Calculated properties

DFT (PBEsol) run on yttrium vanadium boride YVB4 [Pbam] finished: electron–phonon coupling constant λ = 0.13, Σλ_ν/λ for the three lowest phonon branches (ν = 1–3) = 7 %, superconducting transition temperature = 0.00 K, anisotropic T_c = 0.00 K, γ (with electron-phonon mass enhancement) = 2.6 mJ/(K² mol of formula units), spin-summed Fermi-level DOS = 0.16 per eV per atom
DFT (r2SCAN) run on Co2Pd2AsP [P4mm] finished: electron–phonon coupling constant λ = 0.16, Σλ_ν/λ for the three lowest phonon branches (ν = 1–3) = 34 %, superconducting transition temperature = 0.00 K, anisotropic T_c = 0.00 K, γ (with electron-phonon mass enhancement) = 3.4 mJ/(K² mol of formula units), spin-summed Fermi-level DOS = 0.21 per eV per atom